* monoclinic Li3V2(PO4)3 in P21/c, #14: r²SCAN+U first-neighbor distance r(P–O) 1.50 Å, first-neighbor distance r(V–O) 1.91 Å, first-neighbor distance r(Li–O) 1.92 Å
* monoclinic Li3Sm2DySe6 in C2/m, #12: DFT (r2SCAN) first-neighbor distance r(Li–Se) 2.83 Å, first-neighbor distance r(Dy–Se) 2.86 Å, first-neighbor distance r(Sm–Se) 2.91 Å
* cubic SrMgPt4 in F-43m, #216: DFT (r2SCAN) Pt–Pt nearest-neighbor distance 2.69 Å, first-neighbor distance r(Mg–Pt) 3.17 Å, first-neighbor distance r(Sr–Pt) 3.17 Å
* monoclinic Pt3Sn2Ge2 in C2/m, #12: DFT (r2SCAN) first-neighbor distance r(Pt–Ge) 2.45 Å, first-neighbor distance r(Pt–Sn) 2.69 Å
* Ba5Pd2Au in I4/mcm: DFT (r2SCAN) Pd–Pd nearest-neighbor distance 2.84 Å, first-neighbor distance r(Ba–Pd) 3.34 Å, first-neighbor distance r(Ba–Au) 3.62 Å
* rhombohedral Ca3Zr3WN8 in R-3m, #166: DFT (r2SCAN) first-neighbor distance r(W–N) 2.06 Å, first-neighbor distance r(Zr–N) 2.22 Å, first-neighbor distance r(Ca–N) 2.46 Å
* orthorhombic Sr2Ga3Sn in Fmmm, #69: DFT (r2SCAN) Ga–Ga nearest-neighbor distance 2.44 Å, first-neighbor distance r(Ga–Sn) 2.66 Å, first-neighbor distance r(Sr–Ga) 3.47 Å, first-neighbor distance r(Sr–Sn) 3.49 Å
* monoclinic Ba2HIO6 in Cm, #8: DFT (r2SCAN) first-neighbor distance r(H–O) 0.97 Å, first-neighbor distance r(I–O) 1.83 Å, first-neighbor distance r(Ba–O) 2.75 Å
* monoclinic Ca2CoNpO6 in P21/c, #14: r²SCAN+U first-neighbor distance r(Np–O) 2.06 Å, first-neighbor distance r(Co–O) 2.09 Å, first-neighbor distance r(Ca–O) 2.34 Å
* Ni3Ir7 in C2/m: DFT (r2SCAN) Ir–Ir nearest-neighbor distance 2.63 Å, first-neighbor distance r(Ni–Ir) 2.63 Å
* monoclinic CaIn4Bi2 in P21/c, #14: r²SCAN+rVV10 In–In nearest-neighbor distance 2.92 Å, first-neighbor distance r(In–Bi) 3.08 Å, first-neighbor distance r(Ca–Bi) 3.19 Å
* cubic perovskite SrMnO3: r²SCAN+U first-neighbor distance r(Mn–O) 1.90 Å, first-neighbor distance r(Sr–O) 2.69 Å